Computed values

When Zn7Se2S4Te in Cm is calculated with hybrid DFT (HSE06), the unit cell volume is 616.3 Å³, the number of atoms in the cell is 28 and the volume per atom is 22.01 Å³.
When Au2MgF12 in P-4m2 is calculated with rev-vdW-DF2, the unit cell volume (15 atoms) is 232.9 Å³.
When cubic barium metastannate is calculated with DFT-PBE, the unit cell volume is 72.74 Å³ and the number of atoms in the cell is 5.
When Ga6Mn5 in Immm is calculated with MACE-MPA-0 (machine-learned potential), the unit cell volume is 316.3 Å³ and the number of formula units Z is 2.
When MgCdS2 in R-3m is calculated with DFT (LDA), the unit cell volume (hexagonal axes) is 221.8 Å³ and the number of atoms in the cell is 12.
When Ga2MgSe3Te in P1 is calculated with DFT-PBEsol, the unit cell volume is 186.2 Å³, the number of formula units Z is 1 and the volume per atom is 26.60 Å³.
When NiB2S2 in P3m1 is calculated with DFT-PBE, the unit cell volume is 57.65 Å³ and the number of formula units Z is 1.
We ran DFT-PBEsol on Cu2BeMgF8 in P-1 and found that its unit cell volume (12 atoms) is 123.0 Å³.
We ran MACE-MPA-0 (machine-learned potential) on tungsten diarsenide in C2/m and found that its unit cell volume is 208.9 Å³ and its number of atoms in the cell is 12.
When rock salt yttrium monoantimonide is calculated with r2SCAN+rVV10, the unit cell volume (8 atoms) is 236.4 Å³.
We ran DFT (r2SCAN) on Ti6CoCu in I4/mmm and found that its unit cell volume is 243.9 Å³ and its number of formula units Z is 2.
We ran MACE-MPA-0 (machine-learned potential) on PtFe2B3 in Cmcm (remark: not the ground state; doubtful: it relaxed to a cell whose proportions differ from the given one's by over 8%) and found that its unit cell volume (24 atoms) is 217.0 Å³ and its volume per atom is 9.042 Å³.